First-principles data

According to r2SCAN, MgCoNi in Cmcm, #63 has a volume of 13.1 Å³/atom.